Computed values

r2SCAN run on monoclinic Ag2Au4Ba3 (C2/m, #12) finished: real permittivity ε′ at 633 nm = -3.5, ε_2 at 633 nm = 13
r2SCAN run on tetragonal LaMg2Ni2 (I4/mmm, #139) finished: bare intraband plasma frequency ħω_p = 4.49 eV, smallest principal Drude plasma energy ħω_p = 4.42 eV, lowest plasmon excitation energy = 11.63 eV, LSPR quality factor −ε′/ε″ (λ = 633 nm) = 0.34, α_s (opaque sample) = 34 %, daylight transmittance of a 10 nm film = 23 %
r2SCAN+SOC run on orthorhombic Ba4OP2 (Cmce, #64), p-type carriers (remark: The undoped crystal's own electrons and holes change the coefficient by 10 μV/K or more up to 10¹⁸ per cm³ at 900 K, and the second set's often at heavier doping and lower temperature too. Those values hang on the gap, and on giving electrons and holes the same relaxation time. r2SCAN usually makes a gap too narrow. HSE06 gives these bands a gap of 1.58 eV) finished: 900 K Seebeck coefficient when doped to 1e+18 carriers per cubic centimeter = 718 uV/K, 900 K Seebeck coefficient when doped to 1e+19 carriers per cubic centimeter = 560 uV/K, 900 K Seebeck coefficient when doped to 1e+20 carriers per cubic centimeter = 363 uV/K, 900 K Seebeck coefficient when doped to 1e+21 carriers per cubic centimeter = 175 uV/K
r2SCAN+rVV10 run on AgAlSiTe4 (I-4) finished: VB1–VB2 splitting = 0.00 eV